First-principles data

r2SCAN predicts that BaTm2O4 in Pnma has a frequency of the most intense Raman mode of 295 cm^-1 and an average high-frequency dielectric constant ε∞ of 3.99.

r2SCAN gives Zr3FeCo2N in Fd-3m a bulk elastic modulus of 166 GPa.